Computed values

DFT (r2SCAN) predicts that MoPd9Au2 (space group P4/mmm) has a states at the Fermi level of 0.94 per eV per atom.